compound & space group & case & theory & result \\
\hline
rhombohedral BiAg$_{3}$S$_{2}$Br$_{2}$ & R-3m & - & r²SCAN+rVV10 & magnetic moment 0.00 μB per atom \\
orthorhombic PbSr$_{3}$S$_{4}$ & Pmmm & - & HSE06 & volume 27.2 Å³ per atom \\
AlB2-type yttrium diboride & P6/mmm & ε$_{biax}$ = -1.5% in the (10-10) plane & PBE & density of states within about 0.2 eV of the Fermi level 0.317 states/eV per atom; mean Fermi velocity 5.993 10⁵ m/s \\
rhombohedral PbPtCl$_{6}$ (lead hexachloroplatinate) & R-3 & - & r²SCAN+rVV10 & magnetic moment 0.00 μB per atom \\